Simulation summary

Crystal & Space group & Theory & Result \\
\hline
Rb2GdYTe4 & P-3m1, no. 164 & r2SCAN+rVV10 & effective mass of holes in the a–b plane 0.46 m_0 \\
TlScTe2 & P63/mmc, no. 194 & r2SCAN+rVV10 & effective mass of holes in the a–b plane 0.31 m_0; hole effective mass along the c axis 0.13 m_0 \\